Simulation summary

C₆H₆BiCl₄N₃ (space group #2) / r2SCAN+rVV10 / 2p orbital population per N atom (occupied states): 3.0 / centre of gravity of the occupied N 2p states with respect to the top of the valence band: -5.91 eV / 1s orbital population per H atom (occupied states): 0.6 / centre of gravity of the occupied H 1s states with respect to the top of the valence band: -5.74 eV / 3p orbital population per Cl atom (occupied states): 5.5 / centre of gravity of the occupied Cl 3p states with respect to the top of the valence band: -1.46 eV
La3Ru2Sn2 (space group Immm) / r2SCAN meta-GGA / 5d orbital population per La atom (occupied states): 2.0 / occupied La 5d band centre relative to EF: -1.90 eV / 4f orbital population per La atom (occupied states): 0.2 / occupied La 4f band centre relative to EF: -1.35 eV / 4d orbital population per Ru atom (occupied states): 7.3 / occupied Ru 4d band centre relative to EF: -2.26 eV
Ag₂Pt(NH₃)₄(C₂O₄)₂ (space group #14) / r2SCAN+rVV10 / 4d orbital population per Ag atom (occupied states): 9.8 / centre of gravity of the occupied Ag 4d states with respect to the top of the valence band: -2.88 eV / 5d orbital population per Pt atom (occupied states): 8.4 / centre of gravity of the occupied Pt 5d states with respect to the top of the valence band: -2.22 eV / 2p orbital population per C atom (occupied states): 1.5 / centre of gravity of the occupied C 2p states with respect to the top of the valence band: -7.19 eV
N-Nb₂O₅ / r2SCAN meta-GGA / 4d orbital population per Nb atom (occupied states): 2.5 / centre of gravity of the occupied Nb 4d states with respect to the top of the valence band: -3.87 eV / 2p orbital population per O atom (occupied states): 4.8 / centre of gravity of the occupied O 2p states with respect to the top of the valence band: -2.64 eV
Ti₆Ga₂C (space group #123) / r2SCAN meta-GGA / 2p orbital population per C atom (occupied states): 3.4 / occupied C 2p band centre relative to EF: -3.88 eV
La₃Ce₂PuN₆ (space group #12) / r2SCAN meta-GGA / 5d orbital population per La atom (occupied states): 1.5 / occupied La 5d band centre relative to EF: -2.44 eV / 4f orbital population per La atom (occupied states): 0.2 / occupied La 4f band centre relative to EF: -2.34 eV / 5d orbital population per Ce atom (occupied states): 1.6 / occupied Ce 5d band centre relative to EF: -2.75 eV
ZrTa2Ga (space group Cmcm) / r2SCAN meta-GGA / 4d orbital population per Zr atom (occupied states): 3.0 / occupied Zr 4d band centre relative to EF: -1.49 eV / 5d orbital population per Ta atom (occupied states): 4.0 / occupied Ta 5d band centre relative to EF: -1.88 eV / 4s orbital population per Ga atom (occupied states): 1.1 / occupied Ga 4s band centre relative to EF: -6.61 eV
Rb₃LiPu₂O₆ (space group #12) / r2SCAN+U / 4p orbital population per Rb atom (occupied states): 5.9 / centre of gravity of the occupied Rb 4p states with respect to the top of the valence band: -11.27 eV / 6d orbital population per Pu atom (occupied states): 1.5 / centre of gravity of the occupied Pu 6d states with respect to the top of the valence band: -3.31 eV / 5f orbital population per Pu atom (occupied states): 4.8 / centre of gravity of the occupied Pu 5f states with respect to the top of the valence band: -1.43 eV
NaGd(SO₄)₂ (space group #11) / r2SCAN meta-GGA / 2p orbital population per O atom (occupied states): 4.9 / centre of gravity of the occupied O 2p states with respect to the top of the valence band: -2.92 eV
ScHfPd3 (space group C2/m) / r2SCAN meta-GGA / 3d orbital population per Sc atom (occupied states): 1.7 / occupied Sc 3d band centre relative to EF: -2.37 eV / 5d orbital population per Hf atom (occupied states): 2.9 / occupied Hf 5d band centre relative to EF: -2.95 eV / 4d orbital population per Pd atom (occupied states): 9.2 / occupied Pd 4d band centre relative to EF: -3.57 eV
Ba3SnP4 (space group Pnma) / r2SCAN+rVV10 / 5p orbital population per Ba atom (occupied states): 6.0 / centre of gravity of the occupied Ba 5p states with respect to the top of the valence band: -13.09 eV / 5s orbital population per Sn atom (occupied states): 1.3 / centre of gravity of the occupied Sn 5s states with respect to the top of the valence band: -7.99 eV / 5p orbital population per Sn atom (occupied states): 2.4 / 3p orbital population per P atom (occupied states): 4.3
La₃IrGa₃Si₂ (space group #189) / r2SCAN meta-GGA / 5d orbital population per La atom (occupied states): 2.2 / occupied La 5d band centre relative to EF: -2.67 eV / 4f orbital population per La atom (occupied states): 0.2 / occupied La 4f band centre relative to EF: -1.95 eV / 5d orbital population per Ir atom (occupied states): 7.9 / occupied Ir 5d band centre relative to EF: -2.81 eV
FrCr₅Te₈ (space group #12) / r2SCAN+rVV10 / 3d orbital population per Cr atom (occupied states): 4.9 / occupied Cr 3d band centre relative to EF: -2.36 eV / 5s orbital population per Te atom (occupied states): 1.8 / occupied Te 5s band centre relative to EF: -11.34 eV / 5p orbital population per Te atom (occupied states): 4.5 / occupied Te 5p band centre relative to EF: -2.92 eV
NiAu₅Ga₄ (space group #12) / r2SCAN meta-GGA / 4p orbital population per Ga atom (occupied states): 2.2 / occupied Ga 4p band centre relative to EF: -3.99 eV
Ca₂Ir₂Si₂B (space group #12) / r2SCAN meta-GGA / 5d orbital population per Ir atom (occupied states): 8.1 / occupied Ir 5d band centre relative to EF: -3.90 eV / 3p orbital population per Si atom (occupied states): 3.1 / occupied Si 3p band centre relative to EF: -3.71 eV / 2p orbital population per B atom (occupied states): 2.6 / occupied B 2p band centre relative to EF: -3.74 eV
Cs₄PCl (space group #166) / r2SCAN+rVV10 / 5p orbital population per Cs atom (occupied states): 6.0 / centre of gravity of the occupied Cs 5p states with respect to the top of the valence band: -10.17 eV / 3p orbital population per P atom (occupied states): 4.8 / centre of gravity of the occupied P 3p states with respect to the top of the valence band: -0.34 eV / 3p orbital population per Cl atom (occupied states): 5.8 / centre of gravity of the occupied Cl 3p states with respect to the top of the valence band: -5.06 eV
Y₂PtAuAl₄ (space group #38) / r2SCAN meta-GGA / 4d orbital population per Y atom (occupied states): 2.2 / occupied Y 4d band centre relative to EF: -2.57 eV / 5d orbital population per Pt atom (occupied states): 9.0 / occupied Pt 5d band centre relative to EF: -4.17 eV / 5d orbital population per Au atom (occupied states): 9.5 / occupied Au 5d band centre relative to EF: -6.03 eV
CsIn2AcI6 (space group R3) / r2SCAN+rVV10 / 5p orbital population per Cs atom (occupied states): 6.0 / centre of gravity of the occupied Cs 5p states with respect to the top of the valence band: -8.52 eV / 5s orbital population per In atom (occupied states): 1.9 / centre of gravity of the occupied In 5s states with respect to the top of the valence band: -2.96 eV / 5p orbital population per In atom (occupied states): 1.0 / 6d orbital population per Ac atom (occupied states): 1.7
La₃Mg₂Ga (space group #164) / r2SCAN meta-GGA / 5d orbital population per La atom (occupied states): 2.6 / occupied La 5d band centre relative to EF: -1.25 eV / 4f orbital population per La atom (occupied states): 0.1 / occupied La 4f band centre relative to EF: -0.73 eV / 4s orbital population per Ga atom (occupied states): 1.3 / occupied Ga 4s band centre relative to EF: -5.80 eV
Cs₂NaCeBr₆ double perovskite / r2SCAN+U / 5p orbital population per Cs atom (occupied states): 6.0 / centre of gravity of the occupied Cs 5p states with respect to the top of the valence band: -8.14 eV / 5d orbital population per Ce atom (occupied states): 1.7 / 4f orbital population per Ce atom (occupied states): 1.2 / centre of gravity of the occupied Ce 4f states with respect to the top of the valence band: -0.17 eV / 4p orbital population per Br atom (occupied states): 5.6
ScRhPdAl (space group #216) / r2SCAN meta-GGA / 3p orbital population per Al atom (occupied states): 2.3 / occupied Al 3p band centre relative to EF: -3.44 eV
LaMg₉Ag₂ (space group #141) / r2SCAN meta-GGA / 5d orbital population per La atom (occupied states): 2.9 / occupied La 5d band centre relative to EF: -1.15 eV / 4f orbital population per La atom (occupied states): 0.1 / occupied La 4f band centre relative to EF: -0.77 eV / 4d orbital population per Ag atom (occupied states): 9.9 / occupied Ag 4d band centre relative to EF: -5.23 eV
LaAl4 (space group Imma) / r2SCAN meta-GGA / 5d orbital population per La atom (occupied states): 2.7 / occupied La 5d band centre relative to EF: -2.27 eV / 4f orbital population per La atom (occupied states): 0.1 / occupied La 4f band centre relative to EF: -1.46 eV / 3p orbital population per Al atom (occupied states): 2.0 / occupied Al 3p band centre relative to EF: -3.37 eV
Rb₂ScSi₄O₁₀F (space group #11) / r2SCAN meta-GGA / 2p orbital population per O atom (occupied states): 5.2 / centre of gravity of the occupied O 2p states with respect to the top of the valence band: -2.46 eV / 2p orbital population per F atom (occupied states): 5.6 / centre of gravity of the occupied F 2p states with respect to the top of the valence band: -2.63 eV
Mg2VF6 (space group P42/mnm) / r2SCAN+U / 3d orbital population per V atom (occupied states): 3.4 / centre of gravity of the occupied V 3d states with respect to the top of the valence band: -0.79 eV / 2p orbital population per F atom (occupied states): 5.8 / centre of gravity of the occupied F 2p states with respect to the top of the valence band: -6.54 eV
ScPdAs (space group #11) / r2SCAN meta-GGA / 4p orbital population per As atom (occupied states): 3.9 / occupied As 4p band centre relative to EF: -4.16 eV
Pt2Au3Zn4 (space group C2/m) / r2SCAN meta-GGA / 5d orbital population per Pt atom (occupied states): 9.4 / occupied Pt 5d band centre relative to EF: -3.28 eV / 5d orbital population per Au atom (occupied states): 9.8 / occupied Au 5d band centre relative to EF: -5.07 eV / 3d orbital population per Zn atom (occupied states): 10 / occupied Zn 3d band centre relative to EF: -7.71 eV
Ag₃Al₄ (space group #44) / r2SCAN meta-GGA / 4d orbital population per Ag atom (occupied states): 9.8 / occupied Ag 4d band centre relative to EF: -5.78 eV / 3p orbital population per Al atom (occupied states): 2.3 / occupied Al 3p band centre relative to EF: -4.27 eV
La5Ir2Ge5 (space group C2/m) / r2SCAN meta-GGA / 5d orbital population per La atom (occupied states): 2.0 / occupied La 5d band centre relative to EF: -2.29 eV / 4f orbital population per La atom (occupied states): 0.2 / occupied La 4f band centre relative to EF: -1.43 eV / 5d orbital population per Ir atom (occupied states): 8.0 / occupied Ir 5d band centre relative to EF: -2.64 eV
Ag₂HgSnTe₂S₂ (space group #5) / r2SCAN+rVV10 / 5p orbital population per Sn atom (occupied states): 2.1 / 5s orbital population per Te atom (occupied states): 1.8 / centre of gravity of the occupied Te 5s states with respect to the top of the valence band: -11.28 eV / 5p orbital population per Te atom (occupied states): 4.6 / centre of gravity of the occupied Te 5p states with respect to the top of the valence band: -2.57 eV / 3p orbital population per S atom (occupied states): 4.8
Sr₂Pt₂In₃Sn (space group #8) / r2SCAN meta-GGA / 5d orbital population per Pt atom (occupied states): 9.1 / occupied Pt 5d band centre relative to EF: -3.31 eV / 5s orbital population per In atom (occupied states): 1.3 / occupied In 5s band centre relative to EF: -5.59 eV / 5p orbital population per In atom (occupied states): 2.3 / occupied In 5p band centre relative to EF: -2.75 eV
half-Heusler ErPtBi / r2SCAN meta-GGA / 6p orbital population per Bi atom (occupied states): 3.5 / occupied Bi 6p band centre relative to EF: -3.58 eV